compound & space group & system & functional & remark & result \\
\hline
Sc2TiRh5Si2 & P4/mbm & - & r2SCAN meta-GGA & - & Si 3p PDOS per atom integrated over occupied states 2.8; occupied Si 3p band centre relative to EF -4.72 eV \\
Li8PtO6 & No. 148 & - & r2SCAN meta-GGA & - & C11 198 GPa; C12 69.8 GPa; C13 67.1 GPa; C33 172 GPa; C44 81.5 GPa; C14 1.9 GPa \\
Ba0.5Sr1.5In2O5 & Ima2 & random alloy & HSE06 hybrid DFT & - & theoretical band gap including spin-orbit coupling 2.29 eV; theoretical minimum direct band gap 2.29 eV; theoretical bandgap bowing coefficient b -0.10 eV \\
La2RhPd3Al4 & No. 115 & - & r2SCAN meta-GGA & - & formation energy from the elements -0.90 eV per atom \\
Mg4PdAu3 & No. 166 & - & r2SCAN meta-GGA & - & CIELAB lightness L* 93; color coordinate a* -2; CIE 1976 b* coordinate 3; colour coordinate C* (CIELAB) 4 \\
Th2RhCu2 & No. 63 & - & DFT (PBEsol) & - & theoretical Eg 0.00 eV \\
Ti3TaSn2C2 & No. 156 & - & r2SCAN meta-GGA & - & volume-normalized absorption cross section of a small nanosphere in water (400–700 nm) 13 μm²/μm³; volume-normalized absorption cross section of a small nanosphere in water (700–1350 nm) 6.6 μm²/μm³ \\
SrRuO3(010) on HfGe2(010) & - & - & r²SCAN+rVV10 & - & ideal work of separation 5.24 J/m2; shortest interfacial contact distance 1.99 Å; contact potential difference V_CPD 0.776 eV \\
Co6PdNi & No. 156 & Cu replacing Co (CuCo) (site 5 of 6), with 4.17% copper & HSE12s & doubtful: the cells may be in different spin or electronic states, so their differences needn't come from the stated change & near-Fermi-level density of states (DOS, window half-width ≈ 0.4 eV) 0.237 states/eV per atom; spin polarization around the Fermi energy -14.68 %; net spin magnetisation per cell 53.69 Bohr magnetons; largest atomic spin magnetic moment 2.428 Bohr magnetons \\
(101)-oriented Sr7Bi3O2 surface & No. 139 & - & r²SCAN+rVV10 & - & E_surf 0.59 J/m2 \\
Zn2SnGeP4 & I-4 & - & r2SCAN meta-GGA & - & compression modulus 79 GPa \\
CaGaO(BO3) & No. 37 & excess electron self-trapped as a small polaron & r2SCAN meta-GGA & no self-trapped carrier was found & trapping energy 0.00 eV \\